First-principles data

Crystal, Space group, Theory, Result, measured
hexagonal BaZrO₃, No. 194, HSE06, computed smallest direct gap 4.691 eV, "BaZrO3 (cubic perovskite, Pm-3m): smallest direct gap 5.3 eV (Γ-Γ)"
orthorhombic V₂SiO₅, No. 70, r2SCAN+U, field gradient Vzz (V) -8.17 ×10²¹ V/m²; field gradient's asymmetry (V) 0.66; quadrupole coupling size (V) 10.3 MHz; highest NQR line (V) 2.10 MHz; field gradient Vzz (Si) 1.11 ×10²¹ V/m²; field gradient's asymmetry (Si) 0.03, -
SmNiGa4, Cmcm, r2SCAN, elastic constant (C11) 174 GPa; elastic constant (C12) 51.0 GPa; elastic constant (C13) 75.7 GPa; elastic constant (C22) 168 GPa; elastic constant (C23) 54.1 GPa; elastic constant (C33) 154 GPa, -
monoclinic Sn₂VF₈, No. 12, HSE06, computed band gap 2.77 eV, -
NiCoIr2O6, Pmn21, r2SCAN+U, density 9.77 g/cm³; energy above competing phases 62 meV/atom; states at Fermi level 0.29 per eV per atom, -
Zr4IrPd3, Pm, r2SCAN, reflectance (450 nm) 45 %; reflectance (550 nm) 49 %; reflectance (633 nm) 52 %; reflectance (650 nm) 52 %, -
TlAg3HfTe4, P-43m, HSE06, computed band gap 2.35 eV, -
Ba6Au5As, Immm, r2SCAN, volume 31.9 Å³ per atom, -